1. monoclinic Ag3CsS2 (C2/m): DFT (r2SCAN) centre of the most intense infrared absorption band 140 cm-1, highest infrared intensity among the vibrational modes 397 km/mol, total infrared intensity 1009 km/mol, wavenumber of the highest-lying longitudinal polar phonon 266 cm-1
2. CaAgPO4 (Cmcm): DFT (r2SCAN) centre of the most intense infrared absorption band 1027 cm-1, highest infrared intensity among the vibrational modes 1031 km/mol, total infrared intensity 4539 km/mol, wavenumber of the highest-lying longitudinal polar phonon 1116 cm-1
3. monoclinic strontium yttrium tantalate (P21/c): DFT (r2SCAN) centre of the most intense infrared absorption band 520 cm-1, highest infrared intensity among the vibrational modes 1180 km/mol, total infrared intensity 11051 km/mol, wavenumber of the highest-lying longitudinal polar phonon 701 cm-1
4. SnGe3O8 (Immm): DFT (r2SCAN) centre of the most intense infrared absorption band 469 cm-1, highest infrared intensity among the vibrational modes 2856 km/mol, total infrared intensity 9825 km/mol, wavenumber of the highest-lying longitudinal polar phonon 815 cm-1
5. MgV2O6 (C2/c): DFT (r2SCAN) centre of the most intense infrared absorption band 665 cm-1, highest infrared intensity among the vibrational modes 4751 km/mol, total infrared intensity 9793 km/mol, wavenumber of the highest-lying longitudinal polar phonon 1052 cm-1
6. monoclinic Ta2NiZn2O8 (C2/c): r²SCAN+U and HSE06 centre of the most intense infrared absorption band 494 cm-1, highest infrared intensity among the vibrational modes 1263 km/mol, total infrared intensity 11719 km/mol, wavenumber of the highest-lying longitudinal polar phonon 848 cm-1
7. orthorhombic lead formate (P212121): r²SCAN+rVV10 and r²SCAN centre of the most intense infrared absorption band 1548 cm-1, highest infrared intensity among the vibrational modes 1947 km/mol, total infrared intensity 5936 km/mol, wavenumber of the highest-lying longitudinal polar phonon 3033 cm-1
8. Zn2Al3CrO8 (R-3m): r²SCAN+U and HSE06 centre of the most intense infrared absorption band 525 cm-1, highest infrared intensity among the vibrational modes 2336 km/mol, total infrared intensity 9647 km/mol, wavenumber of the highest-lying longitudinal polar phonon 816 cm-1
9. monoclinic Sr6As3P (P21/c): r²SCAN+rVV10 and r²SCAN centre of the most intense infrared absorption band 213 cm-1, highest infrared intensity among the vibrational modes 323 km/mol, total infrared intensity 2905 km/mol, wavenumber of the highest-lying longitudinal polar phonon 282 cm-1
10. Ca3MgFe2(CO3)6 (P-1): r²SCAN+U and HSE06 centre of the most intense infrared absorption band 1427 cm-1, highest infrared intensity among the vibrational modes 8537 km/mol, total infrared intensity 23063 km/mol, wavenumber of the highest-lying longitudinal polar phonon 1586 cm-1
11. α-BeI2 (Ibam): r²SCAN+rVV10 and r²SCAN centre of the most intense infrared absorption band 374 cm-1, highest infrared intensity among the vibrational modes 609 km/mol, total infrared intensity 998 km/mol, wavenumber of the highest-lying longitudinal polar phonon 480 cm-1
12. SnBS3 (P21/c): r²SCAN+rVV10 and r²SCAN centre of the most intense infrared absorption band 697 cm-1, highest infrared intensity among the vibrational modes 499 km/mol, total infrared intensity 1851 km/mol, wavenumber of the highest-lying longitudinal polar phonon 724 cm-1
13. cubic SnBi12O20 (I23): DFT (r2SCAN) centre of the most intense infrared absorption band 219 cm-1, highest infrared intensity among the vibrational modes 9156 km/mol, total infrared intensity 34417 km/mol, wavenumber of the highest-lying longitudinal polar phonon 634 cm-1
14. monoclinic MnBi4S7 (C2/m): r²SCAN and PBEsol+U centre of the most intense infrared absorption band 71 cm-1, highest infrared intensity among the vibrational modes 3834 km/mol, total infrared intensity 10431 km/mol, wavenumber of the highest-lying longitudinal polar phonon 305 cm-1
15. monoclinic Al2Ag2TeSe3 (C2): r²SCAN+rVV10 and r²SCAN centre of the most intense infrared absorption band 313 cm-1, highest infrared intensity among the vibrational modes 471 km/mol, total infrared intensity 1997 km/mol, wavenumber of the highest-lying longitudinal polar phonon 382 cm-1
16. manganese aluminate spinel: PBEsol+U centre of the most intense infrared absorption band 452 cm-1, highest infrared intensity among the vibrational modes 3248 km/mol, total infrared intensity 5034 km/mol, wavenumber of the highest-lying longitudinal polar phonon 788 cm-1
17. Ag2CuPO4 (P1): DFT (r2SCAN) centre of the most intense infrared absorption band 1035 cm-1, highest infrared intensity among the vibrational modes 1069 km/mol, total infrared intensity 4208 km/mol, wavenumber of the highest-lying longitudinal polar phonon 1096 cm-1
18. monoclinic Pb3SI3Br (P21/m): r²SCAN+rVV10 and r²SCAN centre of the most intense infrared absorption band 200 cm-1, highest infrared intensity among the vibrational modes 278 km/mol, total infrared intensity 1629 km/mol, wavenumber of the highest-lying longitudinal polar phonon 294 cm-1
19. monoclinic Ga4SiO8 (C2/m): DFT (r2SCAN) centre of the most intense infrared absorption band 366 cm-1, highest infrared intensity among the vibrational modes 2044 km/mol, total infrared intensity 9518 km/mol, wavenumber of the highest-lying longitudinal polar phonon 949 cm-1
20. orthorhombic MnLi2Br4 (Cmmm): r²SCAN+U and HSE06 centre of the most intense infrared absorption band 154 cm-1, highest infrared intensity among the vibrational modes 557 km/mol, total infrared intensity 1765 km/mol, wavenumber of the highest-lying longitudinal polar phonon 315 cm-1
21. monoclinic vanadium(V) oxide (C2/m): r²SCAN+rVV10 and r²SCAN centre of the most intense infrared absorption band 503 cm-1, highest infrared intensity among the vibrational modes 4044 km/mol, total infrared intensity 12562 km/mol, wavenumber of the highest-lying longitudinal polar phonon 1103 cm-1
22. trigonal InSiTe3 (P-31m): r²SCAN+rVV10 and r²SCAN centre of the most intense infrared absorption band 356 cm-1, highest infrared intensity among the vibrational modes 422 km/mol, total infrared intensity 965 km/mol, wavenumber of the highest-lying longitudinal polar phonon 364 cm-1
23. orthorhombic manganese tetraborate (Cmcm): r²SCAN+U and HSE06 centre of the most intense infrared absorption band 1154 cm-1, highest infrared intensity among the vibrational modes 2009 km/mol, total infrared intensity 11953 km/mol, wavenumber of the highest-lying longitudinal polar phonon 1363 cm-1
24. monoclinic Zr2BaF10 (C2/c): DFT (r2SCAN) centre of the most intense infrared absorption band 530 cm-1, highest infrared intensity among the vibrational modes 660 km/mol, total infrared intensity 4388 km/mol, wavenumber of the highest-lying longitudinal polar phonon 638 cm-1